Calculations on the a-ZrO2/crystalline Hf3WN4 interface, with 7 interfacial O atoms per nm² with r2SCAN (remark: a learned potential made the glass) yield an electrode work function (WF) after interface cleavage of 5.524 eV.